| crystal | space group | system | functional | remark | result |
|---|---|---|---|---|---|
| Hg<sub>2</sub>GeO<sub>4</sub> | Fddd, no. 70 | Hg<sub>Ge</sub> | r2SCAN+rVV10 with HSE06 band edges | further charges may be stable | number of unpaired electrons per defect of charge -1 1; number of unpaired electrons per defect of charge -2 0.00 |
| Nd<sub>3</sub>RuO<sub>7</sub> | Amm2, no. 38 | - | DFT (r2SCAN) | - | m<sub>e</sub>* 2.40 m₀ |
| BaY<sub>2</sub>Se<sub>4</sub> | Cmcm, no. 63 | - | r2SCAN+rVV10 | - | E<sub>form</sub> -2.30 eV atom⁻¹ |
| BaSrPuO<sub>6</sub> | P312, no. 149 | - | DFT (r2SCAN) | - | m<sub>e</sub>* (DOS) 35 m₀; effective conduction band density of states (300 K) 5.2e+21 cm⁻³; splitting between the lowest and second-lowest conduction bands 0.98 eV; hole effective mass m<sub>p</sub>* 4.9 m₀; valence band DOS mass 7.4 m₀; effective density of states in the valence band at 300 K 5e+20 cm⁻³ |
| BaZnZr<sub>2</sub>N<sub>4</sub> | Cmcm, no. 63 | - | DFT (r2SCAN) | - | m<sub>e</sub>* 0.52 m₀ |
| I-42d zinc tin antimonide (100) on P-4m2 HgCdTe<sub>2</sub> (001) [zincblende (100)] | - | - | r2SCAN+rVV10 with dielectric-dependent hybrid r2SCAN band edges | not checked against measurements | ΔE<sub>v</sub> (ZnSnSb<sub>2</sub> relative to HgCdTe<sub>2</sub>) 0.62 eV; ΔE<sub>c</sub> (ZnSnSb<sub>2</sub> relative to HgCdTe<sub>2</sub>) 0.45 eV |
| TbWB<sub>4</sub> | Pbam, no. 55 | temperature: 600 K | DFT (r2SCAN) | - | κ<sub>L</sub>,a 15 W/mK; κ<sub>lat</sub> (b axis) 13 W/mK; κ<sub>L</sub> along c 18 W/mK |
| CaCuO<sub>2</sub> | Pnma, no. 62 | - | DFT (r2SCAN) | - | Weiss temperature -301 K |
| MnCo4Ga5 | P4/mmm | - | DFT (r2SCAN) | - | B<sub>0</sub> 154 GPa |
| MgBeSi<sub>2</sub>As<sub>4</sub> | I-4, no. 82 | - | SevenNet-l3i5 (machine-learned potential) | - | E<sub>form</sub> -0.23 eV atom⁻¹ |
| face-centered cubic Pd | - | - | DFT (PBEsol) | - | E<sub>form</sub> 0.00 eV atom⁻¹ |
| MgCd<sub>2</sub>Te<sub>3</sub> | Cc, no. 9 | electrons in the conduction band | r2SCAN+SOC | - | Seebeck coefficient S at T = 300 K and doping concentration 1e+18 cm⁻³ -244 μV/K; Seebeck coefficient S at T = 300 K and doping concentration 1e+19 cm⁻³ -88 μV/K; Seebeck coefficient S at T = 300 K and doping concentration 1e+20 cm⁻³ -24 μV/K |
| CrRuRh2 | Pmm2 | - | DFT (r2SCAN) | - | G-modulus 136 GPa; tensile modulus 346 GPa; Poisson's ratio 0.27; volumetric mass density 11.1 g/cc; bulk modulus 248 GPa; universal anisotropy index A^U 0.17 |
| YAu<sub>2</sub>Zn<sub>2</sub>Ga<sub>2</sub> | R-3m, no. 166 | - | DFT (r2SCAN) | - | Y 4d partial density of states at the Fermi level per eV per Y atom 0.58; Au 5d partial density of states at the Fermi level per eV per Au atom 0.091; Zn 3d partial density of states at the Fermi level per eV per Zn atom 0.009; Ga 4s partial density of states at the Fermi level per eV per Ga atom 0.028; Ga 4p partial density of states at the Fermi level per eV per Ga atom 0.51 |
| WO<sub>3</sub>N<sub>2</sub>H<sub>4</sub> | P3<sub>2</sub>21, no. 154 | - | r2SCAN+U+rVV10 | - | average QTAIM charge of W 3.07 e; average QTAIM charge of O -1.08 e; average QTAIM charge of N -0.83 e; average QTAIM charge of H 0.46 e |
| cubic BaNbO<sub>3</sub> | - | interstitial O (O<sub>i</sub>) diffusion, path: the easiest | r2SCAN on a learned potential's paths | - | E<sub>mig</sub> 0.60 eV |
| MnRh<sub>2</sub>Ir | I4/mmm, no. 139 | - | DFT (r2SCAN) | - | calculated SOC-corrected band gap 0.00 eV |
| (101)-oriented SnIrSe surface | Pbca, no. 61 | - | DFT (r2SCAN) | - | surface formation energy 1.16 J m-2 |
| CsAgBeF<sub>4</sub> | P2<sub>1</sub>/m, no. 11 | - | DFT (r2SCAN) | - | m<sub>e</sub>* 0.71 m₀ |
| TiSnO<sub>4</sub> | I-4m2, no. 119 | - | DFT (r2SCAN) | - | Fröhlich coupling constant α for holes 5.43; hole polaron binding energy 422 meV; ⟨ħω_LO⟩ 72 meV |
| K<sub>3</sub>Ho<sub>3</sub>ZrSe<sub>8</sub> | R-3m, no. 166 | - | r2SCAN+rVV10 | - | m<sub>e</sub>* (DOS) 0.80 m₀; effective conduction band density of states (300 K) 1.8e+19 cm⁻³; splitting between the lowest and second-lowest conduction bands 0.10 eV; hole effective mass m<sub>p</sub>* 0.66 m₀; valence band DOS mass 1.5 m₀; effective density of states in the valence band at 300 K 4.8e+19 cm⁻³ |
| Sc<sub>3</sub>ZnO | P6<sub>3</sub>/m, no. 176 | - | MACE-MPA-0 (machine-learned potential) | - | frequency of the lowest Γ-point optical mode (negative values denote imaginary frequencies) 104.7 cm-1 |
| HfO2 | Pca21 | Al on Hf's site next to Si on Hf's site | PBE0 | - | acceptor ionization energy (-/0) 1.37 eV; (3-/-) thermodynamic transition level above the valence band edge 5.58 eV |
| Ba2GeBi5 | I4mm | - | r2SCAN+rVV10 | - | average QTAIM charge of Ba 1.27 e; average QTAIM charge of Ge -0.28 e; average QTAIM charge of Bi -0.45 e |